Crystal & Space group & Theory & Remark & Result \\
\hline
intermetallic SrMnPt & Imma & PBE & not the ground state & total spin moment 3.68 μB/formula unit \\
Cs$_{2}$Zn$_{3}$Si$_{2}$Se$_{8}$ & C2 & r2SCAN+rVV10 & - & total magnetic moment 0.00 μB/formula unit \\
Ge2VBiS5 & P3m1 & HSEsol & another spin order may be lower & total magnetic moment 2.00 μB/formula unit \\
Sr3P2S8 & Cm & r2SCAN+rVV10 & - & net moment per formula unit 0.00 μB \\
intermetallic CrRhSn$_{2}$ & P4/mmm & r2SCAN & - & net magnetic moment 0.00 μB/formula unit \\
molybdenum nickel phosphide Mo$_{9}$Ni$_{7}$P$_{6}$ & P$\bar{1}$ & r2SCAN & - & total magnetic moment 0.00 μB per formula unit \\
cesium cobalt iodide Cs$_{2}$CoI$_{4}$ & Pnma & r2SCAN & - & magnetic moment per formula unit 0.00 μB \\
RbTlSe2 & I4/mcm & r2SCAN+rVV10 & - & total spin moment per formula unit 0.00 μB \\
ZnAl2Se4 & Fd-3m & r2SCAN & - & net moment 0.00 μB/formula unit \\
intermetallic TiNb$_{2}$Mn$_{3}$ & P4/mmm & vdW-DF & - & magnetic moment 0.15 μB per formula unit \\
K$_{4}$Li$_{3}$Be$_{3}$(BF$_{4}$)F$_{12}$ & P3 & r2SCAN+rVV10 & - & total spin moment 0.00 μB per formula unit \\
intermetallic LiMgCd$_{2}$ & Fm$\bar{3}$m & r2SCAN & - & magnetic moment 0.00 μB per formula unit \\